Task: estimate the DFT-r2SCAN result for AuRb₂F in R3̄m, no. 166.
Answer: volume of the conventional unit cell (hexagonal axes, 12 atoms) 363.5 Å³

Q: What does DFT-r2SCAN give for VTiAgO₅ in I4/mmm, no. 139?
A: The volume of the conventional unit cell is 550.1 Å³ and the number of formula units Z is 4.

Task: estimate the DFT-r2SCAN result for ZrScMgN₃ in Cmcm, no. 63.
Answer: volume of the conventional unit cell (24 atoms) 274.1 Å³

Task: estimate the DFT-r2SCAN result for HfZrNb2 in Cmm2.
Answer: volume of the conventional unit cell 162.4 Å³ and number of atoms in the cell 8

Q: What does PBE+D3(BJ) give for InB3N4 in Imm2?
A: The volume of the conventional unit cell (Z = 4) is 369.5 Å³.

Task: estimate the Stillinger-Weber (force field) result for Cd₅S₃Se₂ in Cm, no. 8.
Answer: volume of the conventional unit cell 518.8 Å³, number of formula units Z 2 and volume per atom 25.94 Å³

Task: estimate the DFT-r2SCAN result for InNi₂La₂ in P4/mbm, no. 127.
Answer: volume of the conventional unit cell 225.0 Å³, number of atoms in the cell 10 and volume per atom 22.50 Å³

Task: estimate the PET-OMat-S (machine-learned potential) result for Al5P2Sb3 in Imm2.
Answer: volume of the conventional unit cell 520.5 Å³ and number of atoms in the cell 20

Q: What does SevenNet-l3i5 (machine-learned potential) give for Na2BePbP2 in P3m1?
A: The volume of the conventional unit cell is 132.5 Å³, the number of formula units Z is 1 and the volume per atom is 22.08 Å³.

Q: What does DFT-r2SCAN give for orthorhombic lutetium orthoaluminate?
A: The volume of the conventional unit cell (Z = 4) is 199.0 Å³.

Task: estimate the DFT-PBEsol result for FeLaSi in P4/nmm, no. 129.
Answer: volume of the conventional unit cell 115.0 Å³, number of formula units Z 2 and volume per atom 19.17 Å³

Q: What does DFT-r2SCAN give for Bi₂Sr₂O₂Se₃ in C2/m, no. 12?
A: The volume of the conventional unit cell is 446.1 Å³ and the number of formula units Z is 2.

Task: estimate the MS1 result for Ga₂In₂PAsSb₂ in Amm2, no. 38.
Answer: volume of the conventional unit cell (16 atoms) 449.1 Å³ and volume per atom 28.07 Å³

Q: What does DFT-PBEsol give for CaV₂O₆ (calcium metavanadate) in C2/m, no. 12?
A: The volume of the conventional unit cell is 261.6 Å³ and the number of formula units Z is 2.

Task: estimate the rVV10 result for SOF2 in P1 (remark: doubtful).
Answer: volume of the conventional unit cell (Z = 1) 66.54 Å³ and volume per atom 16.64 Å³

Task: estimate the DFT-r2SCAN result for Rh₃HfMg₂ in P3̄m1, no. 164.
Answer: volume of the conventional unit cell (Z = 2) 186.2 Å³ and volume per atom 15.52 Å³

Q: What does DFT-HSE06 give for ZnInPTe in R3m?
A: The volume of the conventional unit cell (hexagonal axes) is 325.8 Å³ and the number of atoms in the cell is 12.

Q: What does GAM give for Pd₈Pt₄TaZr₃ in I4/mmm, no. 139?
A: The volume of the conventional unit cell is 530.1 Å³ and the number of atoms in the cell is 32.

Task: estimate the GFN1-xTB (tight binding) result for Al₄As₂PSb in Pm, no. 6.
Answer: volume of the conventional unit cell 178.8 Å³ and number of formula units Z 1

Q: What does DFT-r2SCAN give for Mg₂CsF₅ in Imma, no. 74?
A: The volume of the conventional unit cell (Z = 4) is 512.6 Å³.

Task: estimate the DFT (LDA) result for rutile SnO2 in P42/mnm.
Answer: volume of the conventional unit cell (Z = 2) 71.16 Å³ and volume per atom 11.86 Å³

Task: estimate the r2SCAN+U result for CoBaCsF₆ in F4̄3m, no. 216.
Answer: volume of the conventional unit cell (Z = 4) 584.3 Å³

Task: estimate the GFN1-xTB (tight binding) result for ordered WSe₁.₇₅S₀.₂₅ in Cm, no. 8.
Answer: volume of the conventional unit cell 446.2 Å³, number of atoms in the cell 24 and volume per atom 18.59 Å³

Task: estimate the DFT-r2SCAN result for alpha-tungstia in P4/nmm, no. 129.
Answer: volume of the conventional unit cell (8 atoms) 111.5 Å³